Simulation summary

## UCu₂Ge₂ (I4/mmm)
HSE12 results
remark: other calculations of this phase find no net moment
total spin moment: 2.81 μB/formula unit

## YNbO4 (I41/amd)
r2SCAN results
net magnetic moment: 0.00 μB/formula unit

## EuNi₁₂B₆ (R3̄m)
r2SCAN results
magnetic moment per formula unit: 0.00 μB

## La₇FeBr₁₂ (R3̄)
r2SCAN+rVV10 results
net moment: 0.00 μB/formula unit

## Gd5Ni3 (P-1)
r2SCAN results
total spin moment: 38.9 μB per formula unit

## CaLaC4 (P4/mmm)
r2SCAN results
total magnetic moment per formula unit: 0.00 μB

## BaScMn4O7 (C2)
PBE+U results
total spin moment: 0.00 μB per formula unit

## hexagonal antiperovskite Ba₃BiN
HSE06 results
net magnetic moment per formula unit: 0.00 μB